First-principles data

| formula | space group | method | result | measured |
|---|---|---|---|---|
| Mg2B | R3m | DFT-r2SCAN | energy above the convex hull 22 meV per atom; cohesive energy (E_coh) 3.27 eV atom⁻¹; N(EF) 0.30 per eV per atom; γ_bare 2.13 mJ/(mol K²); theoretical density 2.08 g cm⁻³ | - |
| hexagonal Fe1 Sb2 Sc6 | P-62m, No. 189 | DFT-r2SCAN | energy above the convex hull 19 meV per atom; cohesive energy (E_coh) 4.38 eV atom⁻¹; N(EF) 0.65 per eV per atom; γ_bare 13.77 mJ/(mol K²); theoretical density 4.73 g cm⁻³; SOC-corrected formation energy -0.607 eV atom⁻¹ | - |
| tetragonal Fe1 Ge1 Nb1 | P4/nmm, No. 129 | DFT-r2SCAN | energy above the convex hull 0.0 meV per atom; cohesive energy (E_coh) 5.36 eV atom⁻¹; N(EF) 0.40 per eV per atom; γ_bare 2.85 mJ/(mol K²); theoretical density 8.23 g cm⁻³ | - |
| orthorhombic Au6 Sr1 Zn6 | Immm, No. 71 | DFT-r2SCAN | energy above the convex hull 30 meV per atom; cohesive energy (E_coh) 2.74 eV atom⁻¹; N(EF) 0.27 per eV per atom; γ_bare 8.3 mJ/(mol K²); theoretical density 12.41 g cm⁻³; SOC-corrected formation energy -0.349 eV atom⁻¹ | - |
| tetragonal Au4 Ba2 In3 Mg1 | P-4m2, No. 115 | DFT-r2SCAN | energy above the convex hull 31 meV per atom; cohesive energy (E_coh) 3.31 eV atom⁻¹; N(EF) 0.67 per eV per atom; γ_bare 15.9 mJ/(mol K²); theoretical density 9.07 g cm⁻³; SOC-corrected formation energy -0.652 eV atom⁻¹ | - |
| monoclinic Am2 Cl8 Cs1 | C2/m, No. 12 | r²SCAN+rVV10 | energy above the convex hull 16 meV per atom; cohesive energy (E_coh) 3.71 eV atom⁻¹; N(EF) 0.63 per eV per atom; γ_bare 16.2 mJ/(mol K²); theoretical density 5.15 g cm⁻³; SOC-corrected formation energy -2.252 eV atom⁻¹ | - |
| Gd3NiSi2 | Pnma | DFT-r2SCAN | energy above the convex hull 0.0 meV per atom; cohesive energy (E_coh) 5.10 eV atom⁻¹; N(EF) 0.45 per eV per atom; γ_bare 6.42 mJ/(mol K²); theoretical density 7.25 g cm⁻³ | density 7.27 g/cm³ (X-ray density, X-ray diffraction) |
| orthorhombic Pd1 Ru5 Sc6 | Immm, No. 71 | DFT-r2SCAN | energy above the convex hull 0.0 meV per atom; cohesive energy (E_coh) 5.65 eV atom⁻¹; N(EF) 0.51 per eV per atom; γ_bare 14.4 mJ/(mol K²); theoretical density 7.41 g cm⁻³ | - |
| tetragonal W1 Zn3 Zr4 | P4/mmm, No. 123 | DFT-r2SCAN | energy above the convex hull 61 meV per atom; cohesive energy (E_coh) 4.60 eV atom⁻¹; N(EF) 0.59 per eV per atom; γ_bare 11.20 mJ/(mol K²); theoretical density 8.31 g cm⁻³; SOC-corrected formation energy -0.200 eV atom⁻¹ | - |
| orthorhombic Co1 Ge2 Np1 | Cmcm, No. 63 | DFT-r2SCAN | energy above the convex hull 0.0 meV per atom; cohesive energy (E_coh) 4.71 eV atom⁻¹; N(EF) 0.57 per eV per atom; γ_bare 5.36 mJ/(mol K²); theoretical density 10.29 g cm⁻³; SOC-corrected formation energy -0.469 eV atom⁻¹ | - |
| tetragonal Ge1 La1 Mn2 Si1 | I4mm, No. 107 | DFT-r2SCAN | energy above the convex hull 2 meV per atom; cohesive energy (E_coh) 4.43 eV atom⁻¹; N(EF) 0.45 per eV per atom; γ_bare 5.25 mJ/(mol K²); theoretical density 6.07 g cm⁻³ | - |
| PrCuCd | P-62m | DFT-r2SCAN | energy above the convex hull 17 meV per atom; N(EF) 0.87 per eV per atom; γ_bare 6.15 mJ/(mol K²); theoretical density 7.77 g cm⁻³ | - |